DFT results

At the PBEsol level, Ag5Au3Al6 (space group Amm2) shows a mean separation ⟨d⟩ between silver and its 10 closest neighbors of 2.792 Å.